Computed values

Mn3Al2B2 (space group Cmmm); r²SCAN; energy above the hull (EAH): 33 meV atom⁻¹; atomisation energy per atom: 4.53 eV/atom; density of states at the Fermi level: 0.38 per eV per atom; bare linear specific-heat coefficient γb: 6.23 mJ/(mol K²); density ρ: 5.22 g/cm^3
SrFe2P4 (space group I4/mmm); r²SCAN; energy above the hull (EAH): 98 meV atom⁻¹; atomisation energy per atom: 4.10 eV/atom; density of states at the Fermi level: 0.43 per eV per atom; bare linear specific-heat coefficient γb: 7.07 mJ/(mol K²); density ρ: 4.61 g/cm^3
amorphous Al65Si13Hf12Sr10 oxide; r2SCAN+rVV10 (remark: a learned potential made the glass); vibrational entropy at 300 K: 1.89 k_B per atom; zero-point vibrational energy (ZPVE): 86.3 meV atom⁻¹
B2 RhZn, with the lattice vectors of RhAl; PBEsol+DMFT; Sommerfeld parameter γ: 2.522 mJ/(mol K²)